compound  space group  method  result
RbThSe₂F  P2₁/m  r²SCAN+rVV10  effective electron mass in the b direction 0.66 m_e; electron m* (∥ c) 1.1 m_e
MgIrAs  P-62m  r2SCAN  interband imaginary permittivity ε″ at 0.5 eV 5.7; interband imaginary permittivity ε″ at 0.75 eV 8.2; interband imaginary permittivity ε″ at 1 eV 11; interband imaginary permittivity ε″ at 1.25 eV 13; interband imaginary permittivity ε″ at 1.5 eV 15; interband imaginary permittivity ε″ at 2 eV 14
HgPbS₂  Cm  HSE06  formation enthalpy -0.3 eV per atom
KInCl₂  P4/mmm  r²SCAN+rVV10  DOS effective mass md* of the conduction band 0.72 m_e; NC (300 K) 1.5e+19 cm^-3; energy separation between the two lowest conduction bands 0.59 eV; effective hole mass 0.33 m_e; hole density-of-states effective mass 0.50 m_e; effective density of states in the valence band at 300 K 8.9e+18 cm^-3